| crystal | symmetry | method | result |
|---|---|---|---|
| Zr2SnS5Te | #1 | PET-MAD-S 1.6+D3(BJ) (machine-learned potential) | unit cell volume (Z = 1) 220.9 Å³; volume per atom 24.55 Å³ |
| ordered Hf0.5Ti0.5S2 | #115 | GGA-PBE | unit cell volume (6 atoms) 116.5 Å³ |